First-principles data

We ran TPSS on TaS in P63/mmc and found that its conventional cell volume (Z = 2) is 61.54 Å³ and its volume per atom is 15.39 Å³.
When K5RbOTe2 in I4mm, no. 107 is calculated with DFT (PBEsol), the conventional cell volume (Z = 2) is 602.3 Å³.
We ran r2SCAN+rVV10 on Si2O3(OH)2 in C2, no. 5 and found that its conventional cell volume is 412.9 Å³ and its number of atoms in the cell is 36.
When barium fluosilicate (BaSiF6) in R-3m, no. 166 is calculated with PBE0, the conventional cell volume (hexagonal axes, 24 atoms) is 319.4 Å³.
We ran r2SCAN meta-GGA on Hg4Sn3PbS4 in P3m1, no. 156 (remark: doubtful: it relaxed to a cell whose proportions differ from the given one's by over 8%) and found that its conventional cell volume (12 atoms) is 334.1 Å³.
When NdIr2 in Fd-3m, no. 227 is calculated with revTPSS, the conventional cell volume (24 atoms) is 438.0 Å³.
When Ti4Pt2O in Fd-3m, no. 227 is calculated with r2SCAN meta-GGA, the conventional cell volume is 1598 Å³, the number of atoms in the cell is 112 and the volume per atom is 14.27 Å³.
When NaPa4 in P4/nmm, no. 129 is calculated with r2SCAN meta-GGA, the conventional cell volume (Z = 2) is 273.3 Å³.
When HfPbSi4N8 in R3m, no. 160 is calculated with GFN1-xTB (tight binding), the conventional cell volume (hexagonal axes) is 442.3 Å³ and the number of formula units Z is 3.
We ran r2SCAN meta-GGA on thortveitite-type dizinc pyrophosphate and found that its conventional cell volume (22 atoms) is 236.5 Å³ and its volume per atom is 10.75 Å³.
We ran DFT (PBE) on Co3Al in Immm and found that its conventional cell volume is 92.40 Å³ and its number of formula units Z is 2.
We ran GFN1-xTB (tight binding) on Ga3BAs4 in R3m, no. 160 and found that its conventional cell volume (hexagonal axes, Z = 3) is 509.6 Å³.
When SbSe2 in P-3m1, no. 164 is calculated with r2SCAN+D3(BJ), the conventional cell volume (3 atoms) is 79.16 Å³.
When Hf4AuC2S in P-6m2, no. 187 is calculated with BEEF-vdW, the conventional cell volume (Z = 1) is 126.6 Å³.
We ran AM05 on paraelectric caesium dihydrogen phosphate and found that its conventional cell volume (16 atoms) is 233.9 Å³.
When Cs2KZrOBr5 in I4mm, no. 107 is calculated with DFT (PBEsol), the conventional cell volume (20 atoms) is 685.3 Å³.
We ran r2SCAN meta-GGA on epsilon-Ag3Sn and found that its conventional cell volume is 150.5 Å³ and its number of formula units Z is 2.
When AgCuIn2Se4 in I-42m is calculated with r2SCAN+rVV10, the conventional cell volume (16 atoms) is 412.8 Å³.
When TiAg in Pm-3m, no. 221 is calculated with AM05, the conventional cell volume is 33.75 Å³ and the number of atoms in the cell is 2.
We ran r2SCAN+rVV10 on Rb4CdP2 in R-3m and found that its conventional cell volume (hexagonal axes) is 831.4 Å³ and its number of formula units Z is 3.
We ran r2SCAN meta-GGA on ScMn2 in Ama2, no. 40 and found that its conventional cell volume (Z = 8) is 405.4 Å³.
When Sr3Bi2Se6 in R-3m, no. 166 is calculated with rev-vdW-DF2, the conventional cell volume (hexagonal axes) is 983.8 Å³, the number of atoms in the cell is 33 and the volume per atom is 29.81 Å³.
When AgCdGaTe3 in Cm, no. 8 is calculated with r2SCAN+D3(BJ), the conventional cell volume (12 atoms) is 380.2 Å³.
When SiAsS in P-1, no. 2 is calculated with rev-vdW-DF2, the conventional cell volume (6 atoms) is 138.6 Å³ and the volume per atom is 23.10 Å³.